DFT results

1. La4CoSb in P21/m: r²SCAN volume of the conventional unit cell 375.4 Å³, number of atoms in the cell 12, volume per atom 31.28 Å³
2. MgBeSi₂As₂P₂ in C2: SCAN cell volume (Z = 2) 316.5 Å³, volume per atom 19.78 Å³